Simulation summary

cubic SnTb3C [Pm-3m, No. 221] by r2SCAN (remark: 4f moments left out) -> magnetic moment per formula unit 0.00 μB
orthorhombic BiSrLi [Pnma, No. 62] by HSE06+D3 -> magnetic moment per formula unit 0.00 μB
MnFe2Ni9 [P-3m1] by PBE -> magnetic moment per formula unit 14.50 μB
monoclinic RhMnBiSe4 [P2_1/c, No. 14] by r2SCAN+rVV10 -> magnetic moment per formula unit 0.00 μB